Within r²SCAN+rVV10, ordered Mg₀.₅Hg₀.₅Se [I4̄2d] is found to have an energy above hull of 36 meV/atom, a cohesive energy of 2.82 eV/atom, a density of 5.79 g/cm³ and a formation energy with spin-orbit coupling of -0.832 eV/atom.
GaInHgCl₄ [C2/m] was studied in r²SCAN+rVV10, where its energy above hull equals 94 meV/atom, its cohesive energy equals 2.70 eV/atom, its density equals 3.63 g/cm³ and its formation energy with spin-orbit coupling equals -1.018 eV/atom.
Rb2Cu2PuSe4 [C2/m] was studied in r²SCAN+rVV10, where its energy above hull equals 0.0 meV/atom, its cohesive energy equals 3.91 eV/atom, its density equals 6.14 g/cm³ and its formation energy with spin-orbit coupling equals -1.196 eV/atom.
Within r²SCAN+U, Lu3Ni5O12 [Ia-3d] is found to have an energy above hull of 116 meV/atom and a density of 7.63 g/cm³.
C₉H₁₄ClN₃O₃ [P2₁] was studied in r²SCAN+rVV10, where its energy above hull equals 179 meV/atom, its cohesive energy equals 4.57 eV/atom and its density equals 1.58 g/cm³.
GdLaO₃ [Pnma] was studied in r2SCAN meta-GGA, where its energy above hull equals 36 meV/atom, its cohesive energy equals 6.96 eV/atom and its density equals 7.24 g/cm³.
Ca2RuP4 [Pbca] was studied in r2SCAN meta-GGA, where its energy above hull equals 67 meV/atom, its cohesive energy equals 4.39 eV/atom and its density equals 3.74 g/cm³.
FrSb₂ [C2/m] was studied in r²SCAN+rVV10, where its energy above hull equals 0.0 meV/atom, its density equals 5.81 g/cm³ and its formation energy with spin-orbit coupling equals -0.415 eV/atom.